Simulation summary

formula; symmetry; theory; remark; magnetic moment [μB/formula unit]
Sr23PbHf4O32; Cmmm; r2SCAN0; -; 0.00
MgZrIn; Amm2; r²SCAN; -; 0.00
VO; P-62m; TASK; "doubtful: the run may have ended in a false, metastable or unconverged electronic or spin state; other calculations of this phase find no net moment"; 1.0
Fe4Co3Ni; I4/mmm; PBE; another spin order may be lower; 17.08
Cu2CdSnSe3S; Cm; r2SCAN+rVV10; -; 0.00
BaPtSn3; I4mm; PBE; -; 0.00
ScAu2Ga; P4/mmm; r²SCAN; -; 0.00
Ca4AuSb3; C2/c; r2SCAN+rVV10; -; 0.00
La7Be3B39; R3; r²SCAN; -; 0.00
TaNi; Cmcm; r²SCAN; -; 0.00
TaMoCl7; P42/mmc; r2SCAN+U; -; 0.00
HfVS2Se2; C2/m; MS-B86bl; another spin order may be lower; 1.05